{"compound": "Co2CsS2", "space_group": "I4/mmm", "method": "r2SCAN", "volume of the unit cell [Å³]": 208.0, "number of formula units Z": 2}
{"compound": "famatinite Ga3InAs4", "method": "LDA", "volume of the unit cell [Å³]": 375.4, "number of formula units Z": 2}
{"compound": "AlSc2Cs3Sb3H3", "space_group": "R3", "method": "r2SCAN", "volume of the unit cell (hexagonal axes, 36 atoms) [Å³]": 1158}
{"compound": "TaAlSe4", "space_group": "P-6m2", "method": "rev-vdW-DF2", "volume of the unit cell (6 atoms) [Å³]": 132.7}
{"compound": "CdHg2STe2", "space_group": "Cmc21", "method": "HSE06", "volume of the unit cell [Å³]": 763.2, "number of atoms in the cell": 24}
{"compound": "Y2CaO4", "space_group": "Fd-3m", "method": "PBEsol", "volume of the unit cell (56 atoms) [Å³]": 868.6}
{"compound": "La2SiO4", "space_group": "P2_1", "method": "r2SCAN", "volume of the unit cell (Z = 6) [Å³]": 676.2}
{"compound": "L12-ordered Pt3Cr", "method": "HSE06", "volume of the unit cell [Å³]": 59.17, "number of formula units Z": 1}